* Ti2RhPtSi2 (P-6m2), on the lattice of Ti2RhPtGa2: SevenNet-l3i5 (machine-learned potential) minimum optical phonon frequency ω_min at the Γ point (imaginary modes negative) -58.26 cm^-1
* molybdenum diphosphide (C2/m): PET-OMAD-S (machine-learned potential) minimum optical phonon frequency ω_min at the Γ point (imaginary modes negative) 178.3 cm^-1
* HgCa₂F₆ (Immm): DFT (LDA) minimum optical phonon frequency ω_min at the Γ point (imaginary modes negative) 101.3 cm^-1
* Fe₂LaSi₂ (I4/mmm): DFT-PBEsol minimum optical phonon frequency ω_min at the Γ point (imaginary modes negative) 145.5 cm^-1
* In2Al4P3Sb3 (P3m1): PET-OMAD-S (machine-learned potential) minimum optical phonon frequency ω_min at the Γ point (imaginary modes negative) 30.86 cm^-1
* Ga₆AuLa (P4/mmm), +2% biaxial strain in the (100) plane: DFT-HSE06 minimum optical phonon frequency ω_min at the Γ point (imaginary modes negative) 43.24 cm^-1
* Ba₂N₂Br (C2/c), -2.4% uniaxial strain along [100], other dimensions held: DFT-r2SCAN minimum optical phonon frequency ω_min at the Γ point (imaginary modes negative) 62.14 cm^-1
* Bi₂STeH₂ (P3̄m1): WC minimum optical phonon frequency ω_min at the Γ point (imaginary modes negative) -209.8 cm^-1
* Sn₂Zn₂Cu₄Se₇S (P1), at 3 GPa: DFT-r2SCAN minimum optical phonon frequency ω_min at the Γ point (imaginary modes negative) 37.99 cm^-1
* GaMn (P2₁3), at 15 GPa: DFT-HSE06 minimum optical phonon frequency ω_min at the Γ point (imaginary modes negative) 29.79 cm^-1
* Li2Ca2SbBi (P-6m2): SG4 minimum optical phonon frequency ω_min at the Γ point (imaginary modes negative) -64.29 cm^-1
* Ti2TaWN2 (P4mm): PET-MAD-S 1.6 (machine-learned potential) minimum optical phonon frequency ω_min at the Γ point (imaginary modes negative) 79.45 cm^-1